Computed values

[r2SCAN] CaPd₂In₂ (P4/nmm): interband ε2 (3 eV) = 5.2, interband ε2 (5 eV) = 5.2
[r2SCAN] InHfRuO₆ (P4₂nm): distance to the next valence band of its spin = 0.01 eV